Si2BP [I-42d], (101) surface, ending in half a plane of Si over P; DFT (r2SCAN); mean surface energy 1.77 J/m²; empty surface states below conduction bottom 0.11 eV; mean tensile surface stress averaged over directions 3.5 N/m
Cm2O2Se [P-3m1]; DFT (r2SCAN); nearest neighbours (Cm–O) 2.34 Å; nearest neighbours (Cm–Se) 3.04 Å
Sb2Sc2YZr [I4mm]; DFT (r2SCAN); net magnetic moment 0.25 μB per atom
Pt2RhSc4 [R-3m]; DFT (r2SCAN); shear modulus 52.4 GPa; Young's modulus 138 GPa; Poisson ratio 0.31; density 8.32 g/cm³; hydrostatic bulk modulus 122 GPa; universal anisotropy index 0.46
Be13Pa [Fm-3c]; DFT (r2SCAN); electrons per atom (filled shells, Pa 6d) 3.1; band centre from the Fermi level (filled shells, Pa 6d) -2.96 eV; electrons per atom (filled shells, Pa 5f) 1.4; band centre from the Fermi level (filled shells, Pa 5f) -1.17 eV
C15H15Cl2N3O4 [P-1]; r²SCAN+rVV10; energy above hull 303 meV/atom; cohesive energy 4.84 eV/atom; density 1.56 g/cm³
AlInO3 [R3c], -1.5% biaxial strain parallel to (0001); DFT (r2SCAN) (remark: without LO-TO splitting); highest zone-center phonon frequency 720 cm⁻¹
AlGaLa [P63/mmc]; hybrid DFT (HSE06); density of states within about 0.4 eV of the Fermi level 0.450 states/eV per atom
F12Hg3Rb5 [P-62m]; DFT (r2SCAN); plasma frequency 0.50 eV; rms Fermi velocity 0.66 ×10⁵ m/s; resistivity times mean free path 143 ×10⁻¹⁶ Ω m²; lowest plasma frequency 0.07 eV; highest plasma frequency 0.85 eV; resistivity times mean free path along best axis 49.0 ×10⁻¹⁶ Ω m²
HfLiRbS3 [Cmcm], Co_Hf defect, under the most favorable growth conditions for the defect; r²SCAN with HSE06 band edges; formation energy with Fermi level at valence band top (charge +3) 1.11 eV; formation energy with Fermi level at valence band top (charge +2) 1.11 eV; formation energy with Fermi level at valence band top (charge +1) 1.49 eV; formation energy with Fermi level at valence band top (charge 0) 2.08 eV; formation energy with Fermi level at valence band top (charge -1) 2.80 eV; formation energy with Fermi level at valence band top (charge -2) 4.04 eV
Co2CrFe [P4/mmm]; r²SCAN with spin–orbit coupling; orbital moments (spins along c, Cr) -0.007 μB; orbital moments (spins along c, Co) 0.066 μB; orbital moments (spins along a, Cr) -0.004 μB; orbital moments (spins along a, Co) 0.058 μB
Mg5ZnO6 [C2/m]; DFT (r2SCAN); net magnetic moment 0.00 μB per atom
AlBr5H2 [P1]; PET-OMat-S+D3(BJ) (machine-learned potential) (remark: without LO-TO splitting); highest zone-center phonon frequency 2275 cm⁻¹
RaCo2CmO5 [P4/mmm]; r²SCAN+U (remark: One compound that might be among its lowest competing phases, RaCo4Cm3O12 (structure by analogy, space group Pm, with 20 atoms in its primitive cell), went uncalculated, so the energy above the hull may be too low); energy above hull 28 meV/atom
HgMg2S3 [Fdd2], conduction-band electrons; HSE06 with spin–orbit coupling; highest power factor over relaxation time (300 K) 2.0 ×10¹⁰ W/(m K² s); highest power factor over relaxation time (600 K) 5.6 ×10¹⁰ W/(m K² s); highest power factor over relaxation time (900 K) 9.8 ×10¹⁰ W/(m K² s)
orthorhombic As2BaZn2, H_i defect, under the most favorable growth conditions for the defect; r²SCAN with HSE06 band edges; formation energy with Fermi level at valence band top (charge +1) 1.46 eV; formation energy with Fermi level at valence band top (charge -1) 1.94 eV